{"formula": "Mn2Al3Si", "sg": "Fd-3m", "xc": "DFT (r2SCAN)", "largest local spin moment inside an integration sphere [Bohr magnetons]": 2.50, "ΔE (lowest non-altermagnetic order minus lowest altermagnetic order) [meV per magnetic atom]": -25}